First-principles data

LaB5C3NH3 (Cm, no. 8)
functional: HSE06 hybrid DFT
volume of the conventional unit cell: 238.7 Å³
number of atoms in the cell: 26

NbV5Ni4Si2 (Imma, no. 74)
functional: r2SCAN meta-GGA
unit cell volume: 612.0 Å³
number of atoms in the cell: 48
volume per atom: 12.75 Å³

LaCd3(CN2)2F5 (Cm, no. 8)
functional: HSE06 hybrid DFT
unit cell volume: 398.1 Å³
number of atoms in the cell: 30
volume per atom: 13.27 Å³

InAlGa2P4 (Amm2)
functional: r2SCAN+D4
unit-cell volume: 342.7 Å³
number of formula units Z: 2

CaThTe2 (P63/mmc, no. 194)
functional: HSEsol
unit cell volume: 243.0 Å³
number of formula units Z: 2

In3P2As (Imm2, no. 44)
functional: DFT (PBEsol)
cell volume V: 315.6 Å³
number of formula units Z: 2

Tl3TbEr2Se6 (C2/m)
functional: r2SCAN+rVV10
conventional cell volume: 675.6 Å³
number of atoms in the cell: 24

AgCuCl6 (R-3, no. 148)
functional: SevenNet-l3i5 (machine-learned potential)
remark: doubtful: it relaxed to a cell whose proportions differ from the given one's by over 8%
volume of the conventional unit cell (hexagonal axes): 603.7 Å³
number of atoms in the cell: 24

Pb2ZnSSe2 (Cmc21, no. 36)
functional: DFT (PBEsol)
unit cell volume: 628.1 Å³
number of atoms in the cell: 24
volume per atom: 26.17 Å³

In3AlAsSb3 (R3m, no. 160)
functional: HISS
cell volume (hexagonal axes): 751.5 Å³
number of formula units Z: 3

MgCd2Zn2S5 (Imm2, no. 44)
functional: MACE-MPA-0+D3(BJ) (machine-learned potential)
cell volume V (20 atoms): 444.9 Å³

ZrTi2Ge (P4/mmm, no. 123)
functional: r2SCAN meta-GGA
cell volume V: 289.4 Å³
number of atoms in the cell: 16